{"compound": "AgBiZrS₄", "space_group": "Imma", "method": "r2SCAN+SOC", "spin-orbit-induced spin splitting in the valence band [meV]": 0.00, "spin-splitting parameter α of the valence band [eV Å]": 0.00, "magnitude of the conduction-band spin splitting [meV]": 0.00, "conduction band spin splitting parameter α_c [eV Å]": 0.00}
{"compound": "C₉H₁₄Cl₆N₂O₄", "space_group": "P2₁", "method": "r2SCAN+SOC", "spin-orbit-induced spin splitting in the valence band [meV]": 0.00, "magnitude of the conduction-band spin splitting [meV]": 1}
{"compound": "K2IF", "space_group": "P4/nmm", "method": "r2SCAN+SOC", "spin-orbit-induced spin splitting in the valence band [meV]": 0.00, "spin-splitting parameter α of the valence band [eV Å]": 0.00, "magnitude of the conduction-band spin splitting [meV]": 0.00, "conduction band spin splitting parameter α_c [eV Å]": 0.00}
{"compound": "TiO(SeO₄)", "space_group": "C2/c", "method": "r2SCAN+SOC", "spin-orbit-induced spin splitting in the valence band [meV]": 0.00, "spin-splitting parameter α of the valence band [eV Å]": 0.00, "magnitude of the conduction-band spin splitting [meV]": 0.00, "conduction band spin splitting parameter α_c [eV Å]": 0.00}
{"compound": "Ba5Re3O15F", "space_group": "P63cm", "method": "r2SCAN+SOC", "spin-orbit-induced spin splitting in the valence band [meV]": 0.00, "magnitude of the conduction-band spin splitting [meV]": 0.00}
{"compound": "Cs5H3I2", "space_group": "C2/m", "method": "r2SCAN+SOC", "spin-orbit-induced spin splitting in the valence band [meV]": 0.00, "spin-splitting parameter α of the valence band [eV Å]": 0.00, "magnitude of the conduction-band spin splitting [meV]": 0.00, "conduction band spin splitting parameter α_c [eV Å]": 0.00}
{"compound": "Y₄Ga₂O₉", "space_group": "P2₁/c", "method": "r2SCAN+SOC", "spin-orbit-induced spin splitting in the valence band [meV]": 0.00, "spin-splitting parameter α of the valence band [eV Å]": 0.00, "magnitude of the conduction-band spin splitting [meV]": 0.00, "conduction band spin splitting parameter α_c [eV Å]": 0.00}
{"compound": "RbTlAu₂Se₂", "space_group": "Amm2", "method": "r2SCAN+SOC", "spin-orbit-induced spin splitting in the valence band [meV]": 0.00, "magnitude of the conduction-band spin splitting [meV]": 150, "conduction band spin splitting parameter α_c [eV Å]": 0.92}
{"compound": "Lu(TeO₃)F", "space_group": "P2₁/m", "method": "r2SCAN+SOC", "spin-orbit-induced spin splitting in the valence band [meV]": 0.00, "spin-splitting parameter α of the valence band [eV Å]": 0.00, "magnitude of the conduction-band spin splitting [meV]": 0.00, "conduction band spin splitting parameter α_c [eV Å]": 0.00}
{"compound": "RaNb₂O₆", "space_group": "P2₁/c", "method": "r2SCAN+SOC", "spin-orbit-induced spin splitting in the valence band [meV]": 0.00, "spin-splitting parameter α of the valence band [eV Å]": 0.00, "magnitude of the conduction-band spin splitting [meV]": 0.00, "conduction band spin splitting parameter α_c [eV Å]": 0.00}
{"compound": "BiAuBr₆", "space_group": "P1̄", "method": "r2SCAN+SOC", "spin-orbit-induced spin splitting in the valence band [meV]": 0.00, "spin-splitting parameter α of the valence band [eV Å]": 0.00, "magnitude of the conduction-band spin splitting [meV]": 0.00, "conduction band spin splitting parameter α_c [eV Å]": 0.00}
{"compound": "Ba₂Mg(OH)₆", "space_group": "P2₁/c", "method": "r2SCAN+SOC", "spin-orbit-induced spin splitting in the valence band [meV]": 0.00, "spin-splitting parameter α of the valence band [eV Å]": 0.00, "magnitude of the conduction-band spin splitting [meV]": 0.00, "conduction band spin splitting parameter α_c [eV Å]": 0.00}